DFT results

crystal; case; functional; E − E_ref (RPBE, ref: lower-energy structure in the trial report) [meV atom⁻¹]
rock-salt HfN; compare: structure; RPBE against the same structure relaxed again; 24